Calculated properties

We ran r2SCAN+rVV10 on trigonal intermetallic Hg2Tl7 (P-3m1) and found that its heat of formation is 0.0 eV atom⁻¹. Measurements on RbMnBr3 (CsNiCl3 type, P63/mmc) find an ordered moment of 3.6 μB (for Mn, extrapolated to 0 K, neutron diffraction). We ran HSE06 on hexagonal rubidium manganese bromide RbMnBr3 (P6_3cm) and found that its maximum absolute local magnetic moment on Mn (atomic-sphere integration) is 4.53 Bohr magnetons. When NiAl2S4 (C2/m) (on the lattice of NiGa2S4) is calculated with PBEsol+DMFT, the maximum long-time d-shell magnetic moment in the paramagnetic phase is 1.795 Bohr magnetons and the max. instantaneous d moment is 1.861 Bohr magnetons. When rhombohedral RbBe2(BO3)F2 (R32) is calculated with r2SCAN, the position of the strongest Raman peak is 347 cm⁻¹, the area % of the strongest Raman peak is 29, the Raman efficiency of the strongest peak is 5.7 ×10⁻⁹ per cm per sr, the Raman efficiency (total) is 19 ×10⁻⁹ per cm per sr and the directionally averaged high-frequency permittivity is 2.16. When orthorhombic intermetallic Ta4Ir5Al (Pmmm) is calculated with r2SCAN, the imaginary dielectric function ε2 (interband only) at 0.5 eV is 57, the imaginary dielectric function ε2 (interband only) at 0.75 eV is 44, the imaginary dielectric function ε2 (interband only) at 1 eV is 26, the imaginary dielectric function ε2 (interband only) at 1.25 eV is 13, the imaginary dielectric function ε2 (interband only) at 1.5 eV is 12 and the imaginary dielectric function ε2 (interband only) at 2 eV is 19. When the (112) surface of Pr3Sn5 (Cmcm) is calculated with r2SCAN, the E_surf is 0.6 J/m². When triclinic YZrAsS5 (P-1) is calculated with r2SCAN+rVV10, the heat of formation is -1.4 eV atom⁻¹. We ran r2SCAN+U on monoclinic Mn3O2(BO3) (P2/m) and found that its C11 is 299 GPa, its C12 is 99.2 GPa, its C13 is 125 GPa, its C22 is 247 GPa, its C23 is 99.6 GPa and its C33 is 296 GPa. We ran r2SCAN+rVV10 on orthorhombic LaYO3(001) grown on cubic Mo(110) (remark: an idealized interface; this method failed its lab check) and found that its clamped-ion inverse interface capacitance is -0.8 m²/F and its frozen-ion interfacial contribution to the equivalent oxide thickness is -0.3 Å. We ran r2SCAN on Si(001) covered by ErSi, with interfacial In and found that its interfacial energy γ is 1.00 J/m². When orthorhombic intermetallic CaMg6Zn6 (Immm) is calculated with r2SCAN, the Drude plasma energy ħΩ_p is 5.64 eV, the vF,rms is 8.37 ×10⁵ m/s, the ρλ is 13.9 ×10⁻¹⁶ Ω m², the lowest plasma frequency ωp is 5.39 eV, the plasma frequency along the direction where it is highest is 6.05 eV and the product of bulk resistivity and mean free path (ρ0λ) along the optimal axis is 13.0 ×10⁻¹⁶ Ω m². We ran HSE06 on monoclinic manganese chromium telluride MnCr2Te6 (C2/m) and found that its calculated bandgap is 0.0 eV. We ran r2SCAN on orthorhombic bismuth copper sulfide BiCuS3 (Pnma) and found that its B/G ratio is 1.98, its speed of sound (longitudinal) is 3.62 km/s, its transverse speed of sound is 1.99 km/s, its mean sound velocity vm is 2.22 km/s, its Debye characteristic temperature is 233 K and its κ_min is 0.53 W/m·K. When monoclinic C12H7N2O7Pr (Cc) is calculated with r2SCAN+rVV10, the heat of formation is -0.7 eV atom⁻¹. When a neutral vacant zinc site (Va_Zn) (next to 6 Pt, 2 Rh and 4 Zn) in monoclinic intermetallic RhPt5Zn6 (P2/m) (24-atom supercell, elemental reference states) is calculated with TM (remark: doubtful: it includes the strain energy of another functional's geometry), the formation energy is 2.6 eV. When Ti2Pt2SnSi (P-4m2) is calculated with HSE06, the calculated bandgap is 1.5 eV. We ran r2SCAN on Nb3Mg in contact with a-HfO2 (remark: a learned potential made the glass) and found that its vacuum work function of the separated metal slab is 3.458 eV and its unrelaxed work of adhesion is 2.262 J/m². We ran r2SCAN on tetragonal Li2TiIr2ZnGa2 (P-4m2) and found that its principal EFG component Vzz at the Li site is 0.01 ×10²¹ V/m², its principal EFG component Vzz at the Ti site is -1.27 ×10²¹ V/m², its electric field gradient asymmetry η at the titanium nucleus is 0.00, its magnitude of the Ti quadrupole coupling constant is 7.57 MHz, its max. NQR freq. (Ti) is 1.62 MHz and its principal EFG component Vzz at the Zn site is 1.47 ×10²¹ V/m². We ran r2SCAN on the 193Ir Mössbauer spectrum of tetragonal strontium manganese iridium oxide Sr2MnIrO6 (I4/m) and found that its Ir isomer shift relative to Ir metal is -0.19 mm/s. When Pm-3m LaB6(111) on P63mc ZnO(11-20) is calculated with r2SCAN+rVV10, the shortest nearest-neighbour distance across the interface is 1.52 Å and the interfacial dipole is -0.62 eV. When Ta substituting for Ni in O1-NiO2 (P-3m1) (1 in 9) is calculated with rev-vdW-DF2, the calculated largest spacing between adjacent energy levels near the Fermi level is 0.615 eV. When orthorhombic intermetallic Y3Ir (Pnma) is calculated with r2SCAN, the reflectance at 450 nm is 44 %, the reflectance at 550 nm is 47 %, the reflectance at 633 nm is 51 % and the reflectance at 650 nm is 52 %. When holes in the valence band of orthorhombic barium tin telluride BaSn3Te4 (Cmmm) is calculated with HSE06+SOC, the peak thermoelectric power factor per relaxation time at 300 K for a thermopower magnitude of 100 μV/K or more is 18 ×10¹⁰ W/(m K² s). When Cu2CdSnTeSe3 (Cm) is calculated with HSEsol, the mean atomic volume is 25 Å3/atom. When monoclinic lanthanum manganese hafnium oxide LaMnHfO5 (C2) is calculated with r2SCAN+U (remark: the magnetic order is undecided), the magnetization M is 0.5 μ_B/atom. When tetragonal SrHBr(001) grown on orthorhombic RuAs2(101) is calculated with r2SCAN+rVV10, the separation work is 0.477 J/m², the shortest nearest-neighbour distance across the interface is 2.76 Å and the interfacial dipole is -0.542 eV. We ran r2SCAN on orthorhombic intermetallic CaNiSn3 (Cmmm) and found that its bare conduction-electron plasma energy Ep is 4.11 eV, its smallest eigenvalue of the unscreened plasma frequency tensor is 2.36 eV, its lowest plasmon frequency is 13.57 eV, its solar-weighted absorptance of an optically thick sample is 45 %, its luminous transmittance T_lum for a 10 nm thin film is 23 % and its hyperbolic bandwidth is 0.00 eV. When triclinic K2MnP2S7 (P-1) is calculated with r2SCAN+rVV10, the mean atomic volume is 24 Å3/atom. Experiment gives PbTiO3 (P4mm) a refractive index of 2.52 (in the basal plane, n_infinity, electronic long-wavelength limit). When PbTiO3 (C2/m) is calculated with r2SCAN+rVV10 shifted to the HSE06 gap, the refractive index along the b axis at 589 nm is 2.45, the 589 nm refractive index along an indicatrix axis inclined at 42° to a is 2.46 and the RI at 589 nm (33° from the c axis) is 2.71. When hexagonal barium rhodium tantalum oxide Ba2RhTaO6 (P6_3/mmc) (600 K) is calculated with r2SCAN, the lattice contribution to the thermal conductivity along a within one grain of size 100 nm is 2.3 W/m·K, the b-axis lattice thermal conductivity of a single 100 nm grain is 2.3 W/m·K and the intragrain lattice thermal conductivity along c for a grain size of 100 nm is 2.1 W/m·K. We ran r2SCAN on Sr2RhPd3As4 (P-4m2) and found that its mean atomic volume is 20 Å3/atom. When TiV2Si6 (C222) is calculated with r2SCAN, the C44 is 132 GPa, the C55 is 126 GPa and the C66 is 156 GPa.